Ag<sub>2</sub>CdO<sub>4</sub> (I4<sub>1</sub>/amd) by DFT-HSE06 → lattice contribution to the thermal conductivity at 300 K, maximum over all directions (Boltzmann transport, HSE06) 22.63 W/m-K
Sr<sub>2</sub>OsH<sub>6</sub> (Fm-3m), temperature: 300 by DFT-HSE06 → lattice contribution to the thermal conductivity at 300 K, maximum over all directions (Boltzmann transport, HSE06) 12.74 W/m-K, average lattice thermal conductivity without isotope scattering at 300 K from the Boltzmann transport equation using HSE06 13.00 W/m-K, τ<sub>4ph</sub>⁻¹/τ<sub>tot</sub>⁻¹ for heat-carrying phonons at T = 300 K (HSE06, Boltzmann equation) 15.0 %, phonon mean free path at which the normalized cumulative κ<sub>L</sub> reaches 0.5 (BTE with HSE06, T = 300 K) 47.5 nm, κ<sub>ph</sub>(300 K) along a from HSE06 Boltzmann transport calculations 12.74 W/m-K, lattice thermal conductivity along the b axis at 300 K from the Boltzmann transport equation with HSE06 12.74 W/m-K
LaWBO<sub>6</sub> (P2<sub>1</sub>) by DFT-HSE06 → lattice contribution to the thermal conductivity at 300 K, maximum over all directions (Boltzmann transport, HSE06) 4.16 W/m-K
ordered In<sub>0.2</sub>Al<sub>0.8</sub>N (Cc) by DFT-HSE06 → lattice contribution to the thermal conductivity at 300 K, maximum over all directions (Boltzmann transport, HSE06) 73.95 W/m-K
bixbyite scandium oxide, temperature: 300 by DFT-HSE06 → lattice contribution to the thermal conductivity at 300 K, maximum over all directions (Boltzmann transport, HSE06) 14.20 W/m-K, average lattice thermal conductivity without isotope scattering at 300 K from the Boltzmann transport equation using HSE06 14.24 W/m-K, τ<sub>4ph</sub>⁻¹/τ<sub>tot</sub>⁻¹ for heat-carrying phonons at T = 300 K (HSE06, Boltzmann equation) 2.1 %, phonon mean free path at which the normalized cumulative κ<sub>L</sub> reaches 0.5 (BTE with HSE06, T = 300 K) 71.3 nm, κ<sub>ph</sub>(300 K) along a from HSE06 Boltzmann transport calculations 14.20 W/m-K, lattice thermal conductivity along the b axis at 300 K from the Boltzmann transport equation with HSE06 14.20 W/m-K; vs observed: thermal conductivity = 18 W/(m K) (single crystal, undoped)
InGa<sub>2</sub>P<sub>3</sub> (Imm2), temperature: 300 by DFT-HSE06 → lattice contribution to the thermal conductivity at 300 K, maximum over all directions (Boltzmann transport, HSE06) 59.01 W/m-K, average lattice thermal conductivity without isotope scattering at 300 K from the Boltzmann transport equation using HSE06 55.58 W/m-K, τ<sub>4ph</sub>⁻¹/τ<sub>tot</sub>⁻¹ for heat-carrying phonons at T = 300 K (HSE06, Boltzmann equation) 17.4 %, phonon mean free path at which the normalized cumulative κ<sub>L</sub> reaches 0.5 (BTE with HSE06, T = 300 K) 563.3 nm, κ<sub>ph</sub>(300 K) along a from HSE06 Boltzmann transport calculations 59.01 W/m-K, lattice thermal conductivity along the b axis at 300 K from the Boltzmann transport equation with HSE06 49.55 W/m-K